Simulation summary

SrGaAlTe₄ (P4/nbm); PET-OMat-S+D3(BJ) (machine-learned potential); formation energy -0.8 eV per atom
MgZn₃O₄ (I4/mmm); LAK (remark: doubtful: it includes the strain energy of another functional's geometry); formation energy -2.0 eV per atom
Al₄NPAs₂ (P4̄m2); PBEsol; formation energy -0.5 eV per atom
Li2Ga2Te3Se (C2); r²SCAN+rVV10; formation energy -0.8 eV per atom
ZnIrTaO₆ (P4₂nm); r2SCAN; formation energy -1.8 eV per atom
HfCo₃ (Pm3̄m); LDA (remark: doubtful); formation energy -0.3 eV per atom
Tl₂Pu₂HfSe₆ (C2/m); r²SCAN+rVV10; formation energy -1.4 eV per atom
CuCd₂AlS₄ (I4̄); r²SCAN+D4; formation energy -0.9 eV per atom
Ca₄ZrTi₃Si₄O₂₀ (P1̄); r2SCAN; formation energy -3.3 eV per atom
1T-VSe₂; vdW-DF3-opt2; formation energy -0.7 eV per atom
BaRhGa (P4/nmm); HSE06; formation energy -0.7 eV per atom
Na₂Ca₃PaSe₆ (C2/m); r²SCAN+rVV10; formation energy -2.0 eV per atom
BaNb₈O₁₄ (Pbam); r2SCAN; formation energy -2.8 eV per atom
Pd₅Sn (Cmme); r2SCAN; formation energy -0.4 eV per atom
CeAu₄Zn₂ (I4/mmm); MACE-MPA-0 (machine-learned potential); formation energy -0.5 eV per atom
BaAgBi (P63/mmc); r²SCAN+rVV10; formation energy -0.8 eV per atom